First-principles data

| Crystal | Symmetry | Method | Remark | Result |
|---|---|---|---|---|
| LaYAuZn | F-43m | DFT-r2SCAN | - | unit-cell volume 398.9 Å³; number of formula units Z 4; volume per atom 24.93 Å³ |
| CsCN | Pmmn | TM | - | unit-cell volume 181.9 Å³; number of formula units Z 2 |
| Mn4KAsSe3 | No. 119 | DFT-r2SCAN | - | unit-cell volume 986.0 Å³; number of formula units Z 4; volume per atom 27.39 Å³ |
| lead(II) sulfide | No. 63 | r2SCAN+rVV10 | - | unit-cell volume (8 atoms) 206.4 Å³ |
| FeMnSi | No. 164 | DFT-r2SCAN | - | unit-cell volume (Z = 2) 70.20 Å³; volume per atom 11.70 Å³ |
| alpha-chromium metal | - | BEEF-vdW | - | unit-cell volume (2 atoms) 24.10 Å³ |
| PbVHf2 | No. 123 | DFT-r2SCAN | - | unit-cell volume 80.41 Å³; number of atoms in the cell 4 |
| Ag2KPS4 | No. 121 | DFT-HSE06 | - | unit-cell volume 371.2 Å³; number of atoms in the cell 16 |
| FeSc2CaO6 | No. 148 | CHGNet 0.3.0 (machine-learned potential) | - | unit-cell volume (hexagonal axes) 380.4 Å³; number of atoms in the cell 30 |
| trinickel tetrasulfide | No. 227 | RPBE | - | unit-cell volume 872.5 Å³; number of formula units Z 8 |
| InAl4NAs4 | R3m | DFT-r2SCAN | - | unit-cell volume (hexagonal axes) 636.6 Å³; number of formula units Z 3; volume per atom 21.22 Å³ |
| palladium | - | DFT-r2SCAN | - | unit-cell volume 59.87 Å³; number of atoms in the cell 4; volume per atom 14.97 Å³ |
| BaTeSe2 | No. 99 | DFT-PBEsol | - | unit-cell volume 121.3 Å³; number of atoms in the cell 4; volume per atom 30.33 Å³ |
| SbCl5 | P63/mmc | r2SCAN+D3(BJ) | - | unit-cell volume 368.0 Å³; number of formula units Z 2; volume per atom 30.66 Å³ |
| cubic perovskite YAlO3 | Pm-3m | DFT-PBE | - | unit-cell volume (5 atoms) 51.19 Å³; volume per atom 10.24 Å³ |
| CuAuIn4 | No. 97 | DFT-r2SCAN | - | unit-cell volume 250.8 Å³; number of atoms in the cell 12 |
| CuPt8 | No. 139 | vdW-DF3-opt1 | - | unit-cell volume 267.3 Å³; number of atoms in the cell 18 |
| CaAg5Mg | I-4m2 | DFT-HSE06 | - | unit-cell volume 285.3 Å³; number of atoms in the cell 14 |
| Co2Pu | No. 227 | DFT-PBEsol | doubtful | unit-cell volume 331.3 Å³; number of atoms in the cell 24 |
| AgPtZrMg | No. 216 | DFT-PBEsol | - | unit-cell volume (16 atoms) 282.0 Å³ |
| cobalt monoboride | No. 63 | DFT-r2SCAN | - | unit-cell volume (Z = 4) 61.08 Å³ |
| PuPbLiO5 | No. 15 | r2SCAN+U | - | unit-cell volume 487.7 Å³; number of atoms in the cell 32 |
| VNbTa4N6 | No. 143 | MACE-MPA-0 (machine-learned potential) | - | unit-cell volume 131.0 Å³; number of atoms in the cell 12; volume per atom 10.91 Å³ |
| Cu4PtCoSc6 | No. 12 | DFT-r2SCAN | - | unit-cell volume (24 atoms) 402.1 Å³ |
| Sc3Pt2In3 | P-62m | DFT-r2SCAN | - | unit-cell volume (Z = 1) 161.9 Å³; volume per atom 20.24 Å³ |
| Re2W2S3Te5 | No. 156 | rVV10 | - | unit-cell volume 278.8 Å³; number of formula units Z 1 |
| WNa2O2F4 | No. 12 | DFT-PBEsol | - | unit-cell volume (Z = 2) 278.2 Å³ |
| cubic perovskite SrCrO3 | Pm-3m | r2SCAN+U | - | unit-cell volume (Z = 1) 55.65 Å³; volume per atom 11.13 Å³ |
| Ta4MnFe3 | P4/mmm | DFT-r2SCAN | - | unit-cell volume (8 atoms) 114.2 Å³ |
| ReTi2V9 | No. 65 | DFT-PBEsol | - | unit-cell volume 325.5 Å³; number of formula units Z 2 |
| NiPt2Ta | No. 139 | MACE-MPA-0 (machine-learned potential) | - | unit-cell volume 118.7 Å³; number of atoms in the cell 8 |
| LaB2C4 | Pmma | DFT-r2SCAN | - | unit-cell volume (14 atoms) 160.9 Å³; volume per atom 11.49 Å³ |